DFT results

r2SCAN run on NiSb2-based alloy with site fractions of 2/8 Co on the Ni sublattice and 3/16 Bi on the Sb sublattice (remark: it fails the test of stability) finished: volume change on forming from the elements = -15.2 %, heat of formation = -0.127 eV/atom, energy above competing phases = 0.053 eV/atom
r2SCAN run on Ni3Al4 finished: volume change on forming from the elements = -4.88 %, heat of formation = -441.7 kJ/mol, energy above competing phases = -1.75 kJ/mol, Young's modulus = 250 GPa, bulk modulus = 154 GPa, shear modulus = 102 GPa
r2SCAN run on Ni3Sn4-based alloy with site fractions of 3/9 Pd on the Ni sublattice and 2/12 Pb on the Sn sublattice finished: volume change on forming from the elements = -9.82 %, heat of formation = -0.2785 eV/atom, energy above competing phases = 0.0468 eV/atom
r2SCAN run on Cu3Sn with Ga on 2 of 10 Sn sites finished: volume change on forming from the elements = -9.25 %, heat of formation = -0.0199 eV/atom, energy above competing phases = 0.0200 eV/atom
r2SCAN run on Pt3Zn intermetallic finished: volume change on forming from the elements = -2.00 %, heat of formation = -140.8 kJ/mol, energy above competing phases = -18.4 kJ/mol
r2SCAN run on FeSn2-based alloy with site fractions of 4/8 Cu on the Fe sublattice and 8/16 Pb on the Sn sublattice (remark: it fails the test of stability) finished: volume change on forming from the elements = -7.47 %, heat of formation = 0.150 eV/atom, energy above competing phases = 0.17 eV/atom
r2SCAN run on Pd2In3-based alloy with site fractions of 1/8 Zn on the Pd sublattice and 1/12 Al on the In sublattice finished: volume change on forming from the elements = -6.68 %, heat of formation = -0.502 eV/atom, energy above competing phases = 0.033 eV/atom
r2SCAN run on AuZn3 with 7/24 substitution of Zn atoms by In (remark: it fails the test of stability) finished: volume change on forming from the elements = 0.786 %, heat of formation = -0.124 eV/atom, energy above competing phases = 0.079 eV/atom
r2SCAN run on Cu9Al4 intermetallic finished: volume change on forming from the elements = -3.79 %, heat of formation = -288.2 kJ/mol, energy above competing phases = -24.4 kJ/mol, Young's modulus = 203.600 GPa, bulk modulus = 147.4 GPa, shear modulus = 80.2 GPa
r2SCAN run on Pd3In7 with Ni on 2 of 6 Pd sites and Sn on 1 of 14 In sites finished: volume change on forming from the elements = -7.78 %, heat of formation = -0.3712 eV/atom, energy above competing phases = -0.0019 eV/atom
r2SCAN run on Pd2Ga intermetallic finished: volume change on forming from the elements = -10.68 %, heat of formation = -189.42 kJ/mol, energy above competing phases = -10.05 kJ/mol
r2SCAN run on Ag2Ga with 1/9 substitution of Ga atoms by Pb finished: volume change on forming from the elements = -5.81 %, heat of formation = 0.0172 eV/atom, energy above competing phases = 0.027 eV/atom
r2SCAN run on PdGa with 5/12 substitution of Ga atoms by In finished: volume change on forming from the elements = -13.24 %, heat of formation = -0.6113 eV/atom, energy above competing phases = 0.0148 eV/atom
r2SCAN run on CoSn3 finished: volume change on forming from the elements = -11.6 %, heat of formation = -1.168 kJ/mol, energy above competing phases = 1.16 kJ/mol, Young's modulus = 124 GPa, bulk modulus = 78 GPa, shear modulus = 50 GPa
r2SCAN run on AuSn4 finished: volume change on forming from the elements = -0.192 %, heat of formation = -34.60 kJ/mol, energy above competing phases = 15.0 kJ/mol
r2SCAN run on Cu9Ga4 with 11/36 substitution of Cu atoms by Ni finished: volume change on forming from the elements = -11.1 %, heat of formation = -0.189 eV/atom, energy above competing phases = 0.032 eV/atom
r2SCAN run on Ni3Ga4 intermetallic finished: volume change on forming from the elements = -15.8 %, heat of formation = -275.8 kJ/mol, energy above competing phases = 7.7 kJ/mol, Young's modulus = 204 GPa, bulk modulus = 154 GPa, shear modulus = 79 GPa
r2SCAN run on Cu3Sn-based alloy with site fractions of 3/30 Co on the Cu sublattice and 2/10 Zn on the Sn sublattice finished: volume change on forming from the elements = -8.33 %, heat of formation = 0.0151 eV/atom, energy above competing phases = 0.047 eV/atom
r2SCAN run on CoSn2 with 3/8 substitution of Co atoms by Pt (remark: it fails the test of stability) finished: volume change on forming from the elements = -14.9 %, heat of formation = -0.119 eV/atom, energy above competing phases = 0.086 eV/atom
r2SCAN run on Ni3Sn2-based alloy with site fractions of 6/12 Cu on the Ni sublattice and 3/8 Al on the Sn sublattice (remark: it fails the test of stability) finished: volume change on forming from the elements = -8.20 %, heat of formation = -0.239 eV/atom, energy above competing phases = 0.056 eV/atom
r2SCAN run on Cu6Sn5 with 2/12 substitution of Cu atoms by Ag finished: volume change on forming from the elements = -4.75 %, heat of formation = -0.0191 eV/atom, energy above competing phases = 0.028 eV/atom
r2SCAN run on Cu9Al4 with 6/16 substitution of Al atoms by Zn finished: volume change on forming from the elements = -2.80 %, heat of formation = -0.165 eV/atom, energy above competing phases = 0.016 eV/atom
r2SCAN run on AgIn2-based alloy with site fractions of 4/8 Pt on the Ag sublattice and 5/16 Al on the In sublattice (remark: it fails the test of stability) finished: volume change on forming from the elements = -3.47 %, heat of formation = -0.272 eV/atom, energy above competing phases = 0.18 eV/atom
r2SCAN run on Cu10Sn3 with Pt on 4 of 20 Cu sites (remark: it fails the test of stability) finished: volume change on forming from the elements = -8.18 %, heat of formation = -0.144 eV/atom, energy above competing phases = 0.083 eV/atom
r2SCAN run on Ag3Sn with Cu on 7 of 18 Ag sites and Ga on 2 of 6 Sn sites (remark: it fails the test of stability) finished: volume change on forming from the elements = -6.18 %, heat of formation = 0.0235 eV/atom, energy above competing phases = 0.069 eV/atom
r2SCAN run on Pt2Al3 with 5/12 substitution of Al atoms by In (remark: it fails the test of stability) finished: volume change on forming from the elements = -3.26 %, heat of formation = -0.8558 eV/atom, energy above competing phases = 0.0560 eV/atom
r2SCAN run on Ag3Sn-based alloy with site fractions of 9/18 Zn on the Ag sublattice and 3/6 Al on the Sn sublattice (remark: it fails the test of stability) finished: volume change on forming from the elements = -0.421 %, heat of formation = 0.0489 eV/atom, energy above competing phases = 0.077 eV/atom
r2SCAN run on CuSn with 2/10 substitution of Sn atoms by Pb finished: volume change on forming from the elements = -4.25 %, heat of formation = -0.0086 eV/atom, energy above competing phases = 0.0329 eV/atom
r2SCAN run on NiSb3 with Pt on 3 of 8 Ni sites and Pb on 12 of 24 Sb sites (remark: it fails the test of stability) finished: volume change on forming from the elements = -0.92 %, heat of formation = -0.1316 eV/atom, energy above competing phases = 0.0996 eV/atom
r2SCAN run on Ag3Sb-based alloy with site fractions of 4/18 Pd on the Ag sublattice and 1/6 Ga on the Sb sublattice (remark: it fails the test of stability) finished: volume change on forming from the elements = -7.86 %, heat of formation = -0.0816 eV/atom, energy above competing phases = 0.0973 eV/atom
r2SCAN run on CuGa2 with 3/14 substitution of Ga atoms by Pb (remark: it fails the test of stability) finished: volume change on forming from the elements = -3.82 %, heat of formation = 0.0283 eV/atom, energy above competing phases = 0.101 eV/atom
r2SCAN run on Cu4Al intermetallic finished: volume change on forming from the elements = -1.20 %, heat of formation = -60.10 kJ/mol, energy above competing phases = 17.80 kJ/mol, Young's modulus = 145.700 GPa, bulk modulus = 144.9 GPa, shear modulus = 54.7 GPa